Calculated properties

According to r2SCAN meta-GGA, La3WO9B (P6_3) (300 K) has a lattice contribution to the thermal conductivity parallel to a of 1.3 W/(m·K), a lattice thermal conductivity along the b axis of 1.3 W/(m·K) and a lattice thermal conductivity along [001] of 1.7 W/(m·K).

According to r2SCAN meta-GGA, SnScAgS4 (Imma) (600 K) has a lattice thermal conductivity κL of 1.2 W/(m·K), a lattice contribution to thermal conductivity in the isotopically pure limit of 1.2 W/(m·K), a κph with boundary scattering for 100 nm grains of 0.92 W/(m·K), a lattice component of thermal diffusivity of 0.63 mm²/s, a ρc_v of 1.82 MJ/(m³ K) and a heat-capacity-weighted anharmonic phonon linewidth as a percentage of frequency of 6.4.

According to r²SCAN+rVV10, NbAg3S4 (P-43m) (300 K) has a lattice thermal conductivity κL of 2.1 W/(m·K), a lattice contribution to thermal conductivity in the isotopically pure limit of 2.1 W/(m·K), a κph with boundary scattering for 100 nm grains of 1.2 W/(m·K), a lattice component of thermal diffusivity of 1.5 mm²/s, a ρc_v of 1.41 MJ/(m³ K) and a heat-capacity-weighted anharmonic phonon linewidth as a percentage of frequency of 3.5.

At the r²SCAN+U level, MoCaSbO6 (C2/c) (600 K) shows a lattice contribution to the thermal conductivity parallel to a of 2.3 W/(m·K), a lattice thermal conductivity along the b axis of 2.2 W/(m·K) and a lattice thermal conductivity along [001] of 1.3 W/(m·K).